DFT results

formula, symmetry, case, functional, remark, result
Sn8Ba13Si6As22, I-42m, "P at the Si position, site 4d at 0 0.5 0.25", r2SCAN+rVV10 with HSE06 band edges, further charges may be stable, ε(+1/−1) − Ev 1.06 eV; Ec − ε(+1/−1) 0.11 eV
Ag2Pd14Te9, I4/m, -, DFT-r2SCAN, -, mean Bader effective charge QB of Ag 0.22 e; mean Bader effective charge QB of Pd -0.13 e; mean Bader effective charge QB of Te 0.16 e
CuTi6C4, Cmcm, -, DFT-r2SCAN, -, mean Bader effective charge QB of Ti 1.57 e; mean Bader effective charge QB of Cu -1.61 e; mean Bader effective charge QB of C -1.95 e
MnKCl2F, P4/mmm, -, r2SCAN+U shifted to the HSE06 gap, -, ordinary index no at 589 nm (E ⊥ c) 1.71; c-axis refractive index at 589 nm 1.62